At the r2SCAN level, Zr4Ti3Co2 [C2/m] shows a mean Bader atomic volume of zirconium of 21.4 Å3, a mean Bader atomic volume of titanium of 14.0 Å3 and a mean Bader atomic volume of cobalt of 20.0 Å3.

At the r2SCAN level, Ti2Fe4GaAl [P4/mmm] shows a mean Bader atomic volume of titanium of 9.3 Å3, a mean Bader atomic volume of iron of 15.1 Å3, a mean Bader atomic volume of gallium of 13.3 Å3 and a mean Bader atomic volume of aluminum of 6.5 Å3.

According to r2SCAN, SnGa<sub>5</sub>Mg<sub>6</sub> [Cmmm] has a mean Bader atomic volume of magnesium of 6.9 Å3, a mean Bader atomic volume of gallium of 30.5 Å3 and a mean Bader atomic volume of tin of 37.8 Å3.

At the r2SCAN level, BaGeV2O8 [P-3] shows a mean Bader atomic volume of barium of 24.1 Å3, a mean Bader atomic volume of germanium of 5.8 Å3, a mean Bader atomic volume of vanadium of 7.6 Å3 and a mean Bader atomic volume of oxygen of 15.7 Å3.

At the r2SCAN level, Ir<sub>2</sub>RhLa<sub>5</sub> [Cmcm] shows a mean Bader atomic volume of lanthanum of 31.2 Å3, a mean Bader atomic volume of rhodium of 37.1 Å3 and a mean Bader atomic volume of iridium of 37.9 Å3.

At the r2SCAN level, PdNi<sub>3</sub>Ti<sub>2</sub>HfAs<sub>4</sub> [Pm] shows a mean Bader atomic volume of hafnium of 13.1 Å3, a mean Bader atomic volume of titanium of 10.4 Å3, a mean Bader atomic volume of nickel of 12.6 Å3, a mean Bader atomic volume of palladium of 17.4 Å3 and a mean Bader atomic volume of arsenic of 20.1 Å3.

At the r2SCAN level, AlScMgO<sub>4</sub> [R3m] shows a mean Bader atomic volume of magnesium of 4.8 Å3, a mean Bader atomic volume of scandium of 8.4 Å3, a mean Bader atomic volume of aluminum of 3.5 Å3 and a mean Bader atomic volume of oxygen of 14.7 Å3.

At the r2SCAN level, AuAg<sub>5</sub> [Amm2] shows a mean Bader atomic volume of silver of 16.9 Å3 and a mean Bader atomic volume of gold of 19.5 Å3.

At the r2SCAN level, Al<sub>3</sub>GaRu<sub>4</sub> [Pmmm] shows a mean Bader atomic volume of ruthenium of 20.2 Å3, a mean Bader atomic volume of gallium of 10.9 Å3 and a mean Bader atomic volume of aluminum of 5.0 Å3.

At the r2SCAN level, Cs2Ti5O11 [C2/m] shows a mean Bader atomic volume of cesium of 34.7 Å3, a mean Bader atomic volume of titanium of 7.1 Å3 and a mean Bader atomic volume of oxygen of 14.7 Å3.

According to r2SCAN, ReB2-type RuB2 [P63/mmc] has a mean Bader atomic volume of ruthenium of 12.8 Å3 and a mean Bader atomic volume of boron of 6.9 Å3.

According to r2SCAN, La<sub>4</sub>Sb<sub>3</sub>O<sub>4</sub> [Amm2] has a mean Bader atomic volume of lanthanum of 20.8 Å3, a mean Bader atomic volume of antimony of 39.2 Å3 and a mean Bader atomic volume of oxygen of 14.7 Å3.

According to r²SCAN+U+rVV10, MnGe<sub>2</sub>F<sub>6</sub> [C2/c] has a mean Bader atomic volume of manganese of 11.0 Å3, a mean Bader atomic volume of germanium of 20.6 Å3 and a mean Bader atomic volume of fluorine of 14.5 Å3.

According to r2SCAN, VRhPdCu [P4mm] has a mean Bader atomic volume of vanadium of 9.4 Å3, a mean Bader atomic volume of rhodium of 16.5 Å3, a mean Bader atomic volume of palladium of 16.8 Å3 and a mean Bader atomic volume of copper of 11.3 Å3.

According to r2SCAN, Rb<sub>5</sub>(HF<sub>2</sub>)F<sub>4</sub>·2H<sub>2</sub>O [Pccn] has a mean Bader atomic volume of rubidium of 25.7 Å3, a mean Bader atomic volume of oxygen of 19.4 Å3, a mean Bader atomic volume of hydrogen of 1.4 Å3 and a mean Bader atomic volume of fluorine of 17.8 Å3.

At the r2SCAN level, RhZr<sub>4</sub>Mg [P4/mmm] shows a mean Bader atomic volume of magnesium of 11.4 Å3, a mean Bader atomic volume of zirconium of 23.2 Å3 and a mean Bader atomic volume of rhodium of 23.4 Å3.